First-principles data

When Li2MnSiSe4 (I-42m) (biaxial ε∥ = +2.25%, (001) plane) is calculated with HSE06, the calculated Eg is 3.05 eV.
We ran LDA on NpAl3 (Pm-3m) (+4.5% [110] uniaxial strain) (remark: not the ground state) and found that its calculated Eg is 0.00 eV.
When Ta3Sb2S6 (P63/mcm) is calculated with r2SCAN, the calculated Eg is 0.00 eV.
We ran HSE06 on Ag6MnCl12 (R-3) and found that its calculated Eg is 0.00 eV.
We ran HSE06 on AsSO3F (P21/m) and found that its calculated Eg is 5.46 eV.
When lanthanum ditelluride (C2/m) is calculated with HSE06, the calculated Eg is 0.81 eV.
When BaCaCu2P2 (P-3m1) is calculated with r2SCAN, the calculated Eg is 0.00 eV.
When Ag2CrSe2F (Pmmn) is calculated with HSE06, the calculated Eg is 0.46 eV.
When C12H12N2Te2 (P-1) (under 1.5 GPa pressure) is calculated with r²SCAN+D3(BJ) (remark: doubtful: the cell isn't fully relaxed), the calculated Eg is 1.41 eV.
We ran PBEsol+SOC on Li3UO4 (I4/mmm) (+3% [100] uniaxial strain) (remark: doubtful) and found that its calculated Eg is 0.00 eV.
When SrMnNb2N4 (Cmcm) is calculated with r2SCAN, the calculated Eg is 0.00 eV.
When BaOsF6 (R-3m) is calculated with r²SCAN+D3(BJ)-ATM, the calculated Eg is 0.63 eV.